Computed values

formula & symmetry & case & theory & result \\
\hline
orthorhombic trilithium tantalate (Li3TaO4) & Pmn21, no. 31 & (110) slab, terminated by Li over O and Li & r²SCAN & outward relaxation of surface Li atoms relative to the slab center -0.17 angstrom \\
rhombohedral LaSb5O12 (10-11) grown on InSe (0001) (P63/mmc) & - & - & r2SCAN+rVV10 with HSE06 band edges & valence-band edge of LaSb5O12 above that of InSe -2.43 eV; conduction-band edge of LaSb5O12 above that of InSe 1.15 eV \\